Computed values

ZnEu2Ge2OS6 [P-421m, tetragonal] by vdW-DF-cx => spin contribution to the Eu magnetic moment 6.68 μ_B